Simulation summary

Formula & Space group & Theory & Total magnetic moment [μB/formula unit] \\
\hline
rubidium yttrium oxide RbYO$_{2}$ & P6$_{3}$/mmc & HSE06 & 0.00 \\